tetragonal SrRu2Sn2B (P4/mmm, #123) was studied in r²SCAN, where its energy above hull equals 34 meV/atom, its cohesive energy equals 4.91 eV/atom, its states at Fermi level equals 0.33 per eV per atom, its unenhanced Sommerfeld coefficient equals 4.62 mJ/(mol K²), its density equals 7.79 g/cm³ and its formation energy with spin-orbit coupling equals -0.393 eV/atom.
Within r²SCAN, CaLa2YRh (P4/mmm) is found to have an energy above hull of 86 meV/atom, a cohesive energy of 4.21 eV/atom, a states at Fermi level of 1.34 per eV per atom, an unenhanced Sommerfeld coefficient of 15.80 mJ/(mol K²) and a density of 4.72 g/cm³.
tetragonal RaAg6Se4 (I4/mmm, #139) was studied in r²SCAN, where its energy above hull equals 34 meV/atom, its cohesive energy equals 3.12 eV/atom, its states at Fermi level equals 0.011 per eV per atom, its unenhanced Sommerfeld coefficient equals 0.3 mJ/(mol K²), its density equals 7.57 g/cm³ and its formation energy with spin-orbit coupling equals -0.497 eV/atom.
monoclinic CsKReS4 (P21/m, #11) was studied in r2SCAN+rVV10, where its energy above hull equals 17 meV/atom, its cohesive energy equals 4.10 eV/atom, its states at Fermi level equals 0.43 per eV per atom, its unenhanced Sommerfeld coefficient equals 7.07 mJ/(mol K²), its density equals 3.92 g/cm³ and its formation energy with spin-orbit coupling equals -0.949 eV/atom.
Within r2SCAN+rVV10, orthorhombic SrZrBi3 (Pbcm, #57) is found to have an energy above hull of 48 meV/atom, a cohesive energy of 3.71 eV/atom, a states at Fermi level of 0.58 per eV per atom, an unenhanced Sommerfeld coefficient of 6.80 mJ/(mol K²), a density of 8.49 g/cm³ and a formation energy with spin-orbit coupling of -0.597 eV/atom.
Within r²SCAN, tetragonal ordered CuSe0.5S0.5 (P-4m2, #115) is found to have an energy above hull of 15 meV/atom, a cohesive energy of 3.55 eV/atom, a states at Fermi level of 0.82 per eV per atom, an unenhanced Sommerfeld coefficient of 3.86 mJ/(mol K²) and a density of 5.31 g/cm³.
Within r²SCAN, orthorhombic Ca2SnN (Cmcm, #63) is found to have an energy above hull of 13 meV/atom, a cohesive energy of 3.92 eV/atom, a states at Fermi level of 0.16 per eV per atom, an unenhanced Sommerfeld coefficient of 1.52 mJ/(mol K²), a density of 4.08 g/cm³ and a formation energy with spin-orbit coupling of -0.871 eV/atom.
Within r²SCAN, trigonal Sc9Al3O2 (P-3m1, #164) is found to have an energy above hull of 18 meV/atom, a cohesive energy of 4.95 eV/atom, a states at Fermi level of 0.62 per eV per atom, an unenhanced Sommerfeld coefficient of 20.3 mJ/(mol K²) and a density of 3.36 g/cm³.
hexagonal EuPdIn (P-62m, #189) was studied in r²SCAN, where its energy above hull equals 11 meV/atom, its cohesive energy equals 3.66 eV/atom, its states at Fermi level equals 0.75 per eV per atom, its unenhanced Sommerfeld coefficient equals 5.31 mJ/(mol K²) and its density equals 8.77 g/cm³.
Within r²SCAN, tetragonal Sc2MgRh5Si2 (P4/mbm, #127) is found to have an energy above hull of 3 meV/atom, a cohesive energy of 5.61 eV/atom, a states at Fermi level of 0.26 per eV per atom, an unenhanced Sommerfeld coefficient of 6.0 mJ/(mol K²) and a density of 7.45 g/cm³.
tetragonal LaRuGa6 (P4/mmm, #123) was studied in r²SCAN, where its energy above hull equals 75 meV/atom, its cohesive energy equals 3.87 eV/atom, its states at Fermi level equals 0.41 per eV per atom, its unenhanced Sommerfeld coefficient equals 7.84 mJ/(mol K²) and its density equals 7.26 g/cm³.
rhombohedral Rh3ZnIn3 (R-3m, #166) was studied in r²SCAN, where its energy above hull equals 38 meV/atom, its cohesive energy equals 4.03 eV/atom, its states at Fermi level equals 0.39 per eV per atom, its unenhanced Sommerfeld coefficient equals 6.44 mJ/(mol K²) and its density equals 9.71 g/cm³.